DFT results

Task: estimate the r²SCAN+U result for ZnMo$_2$O$_4$ (Fd-3m, no. 227).
Answer: bulk modulus 170 GPa

Q: What does r²SCAN with HSE06 band edges give for the ZnO(10-10)/Nb$_3$Os interface (remark: this method failed its lab check)?
A: The electron barrier is 0.02 eV and the hole barrier is 2.48 eV.

Task: estimate the r²SCAN+rVV10 result for TlAl$_2$Br$_8$ (C2/m, no. 12).
Answer: sizes of spin moments (with spin-orbit coupling, Tl) 0.18 μB and net spin moment (with spin-orbit coupling) 0.71 μB per formula unit

Q: What does r²SCAN+DMFT at 600 K with a fixed double counting, paramagnetic give for Ti$_3$Nb$_2$Mn$_6$Sn (P-3m1, no. 164) (double counting: fixed, bands: r2scan, kelvin: 600)?
A: The paramagnet's gap by DMFT is 0.0 eV, the paramagnet's largest lasting local moment along one axis by DMFT is 0.91 μB and the largest instantaneous local moment along one axis by DMFT is 2.25 μB.

Task: estimate the PET-OMat-S (machine-learned potential) result for arsenic incorporated on the sulfur sublattice (next to 1 Hf) in Ba$_2$HfOS$_3$ (Immm, no. 71) (sublattice concentration 1/15).
Answer: substitution energy 2.89 eV

Q: What does r²SCAN give for ZrNi4As2 (P42/mnm)?
A: The mean spins with what they induce (Ni) is 0.11 μB.

Task: estimate the r²SCAN with spin–orbit coupling result for hole transport in mercury(II) iodide nitrate (Pnma, no. 62) (remark: The holes are so heavy that they may hop rather than move in bands, which the calculation assumes).
Answer: Seebeck coefficient at 300 K (doping 1e+18 per cm³) 723 μV/K, Seebeck coefficient at 300 K (doping 1e+19 per cm³) 525 μV/K, Seebeck coefficient at 300 K (doping 1e+20 per cm³) 330 μV/K and Seebeck coefficient at 300 K (doping 1e+21 per cm³) 154 μV/K

Task: estimate the a learned potential, on a structure that the potential relaxed and DFT didn't result for MoMn$_2$C (Pnma, no. 62).
Answer: volume by a learned potential, on a structure that it relaxed and DFT didn't 10.44 Å³ per atom, formation energy by a learned potential, on a structure that it relaxed and DFT didn't 0.013 eV per atom and energy above rivals by a learned potential, on a structure that it relaxed and DFT didn't 106 meV per atom